When C12H28N12O2 (P-1) is calculated with r²SCAN+SOC, the valence spin splitting is 0.00 meV, the valence spin splitting coefficient α is 0.00 eV Å, the conduction spin splitting is 0.00 meV and the conduction spin splitting coefficient α is 0.00 eV Å. We ran r²SCAN+SOC on Ca5MgBr12 (C2/m) and found that its valence spin splitting is 0.00 meV, its valence spin splitting coefficient α is 0.00 eV Å, its conduction spin splitting is 0.00 meV and its conduction spin splitting coefficient α is 0.00 eV Å. When C16H14O5 (P-1) is calculated with r²SCAN+SOC, the valence spin splitting is 0.00 meV, the valence spin splitting coefficient α is 0.00 eV Å, the conduction spin splitting is 0.00 meV and the conduction spin splitting coefficient α is 0.00 eV Å. When Y2ZrO5 (Pnma) is calculated with r²SCAN+SOC, the valence spin splitting is 0.00 meV, the valence spin splitting coefficient α is 0.00 eV Å, the conduction spin splitting is 0.00 meV and the conduction spin splitting coefficient α is 0.00 eV Å. We ran r²SCAN+SOC on ThHTeI (R3m) and found that its valence spin splitting is 290 meV and its conduction spin splitting is 0.00 meV. We ran r²SCAN+SOC on ordered GeTe0.5Se0.5 (Pmc21) and found that its valence spin splitting is 220 meV, its valence spin splitting coefficient α is 1.1 eV Å and its conduction spin splitting is 21 meV. When LiLa2AgO2S2 (P-4m2) is calculated with r²SCAN+SOC, the valence spin splitting is 0.00 meV, the valence spin splitting coefficient α is 0.12 eV Å and the conduction spin splitting is 0.00 meV. When Rb4Ag2SbAs (Amm2) is calculated with r²SCAN+SOC, the valence spin splitting is 5 meV, the conduction spin splitting is 0.00 meV and the conduction spin splitting coefficient α is 0.12 eV Å. We ran r²SCAN+SOC on ordered Rb1.5Na0.5BeF4 (P-3m1) and found that its valence spin splitting is 0.00 meV, its valence spin splitting coefficient α is 0.00 eV Å, its conduction spin splitting is 0.00 meV and its conduction spin splitting coefficient α is 0.00 eV Å. When NaPaAs2 (R-3m) is calculated with r²SCAN+SOC, the valence spin splitting is 0.00 meV, the valence spin splitting coefficient α is 0.00 eV Å, the conduction spin splitting is 0.00 meV and the conduction spin splitting coefficient α is 0.00 eV Å. We ran r²SCAN+SOC on CsNa2Bi (Pmmn) and found that its valence spin splitting is 0.00 meV, its valence spin splitting coefficient α is 0.00 eV Å, its conduction spin splitting is 0.00 meV and its conduction spin splitting coefficient α is 0.00 eV Å. When FrAgGeO3 (C2/m) is calculated with r²SCAN+SOC, the valence spin splitting is 0.00 meV, the valence spin splitting coefficient α is 0.00 eV Å, the conduction spin splitting is 0.00 meV and the conduction spin splitting coefficient α is 0.00 eV Å. We ran r²SCAN+SOC on Ba2BiAlO6 (R-3m) and found that its valence spin splitting is 0.00 meV, its valence spin splitting coefficient α is 0.00 eV Å, its conduction spin splitting is 0.00 meV and its conduction spin splitting coefficient α is 0.00 eV Å. We ran r²SCAN+SOC on C24H30Cl2N2O6 (P-1) and found that its valence spin splitting is 0.00 meV, its valence spin splitting coefficient α is 0.00 eV Å, its conduction spin splitting is 0.00 meV and its conduction spin splitting coefficient α is 0.00 eV Å. When Rb2PbTh2Te6 (C2/m) is calculated with r²SCAN+SOC, the valence spin splitting is 0.00 meV, the valence spin splitting coefficient α is 0.00 eV Å, the conduction spin splitting is 0.00 meV and the conduction spin splitting coefficient α is 0.00 eV Å. We ran r²SCAN+SOC on TiTeSe4 (C2/m) and found that its valence spin splitting is 0.00 meV, its valence spin splitting coefficient α is 0.00 eV Å, its conduction spin splitting is 0.00 meV and its conduction spin splitting coefficient α is 0.00 eV Å.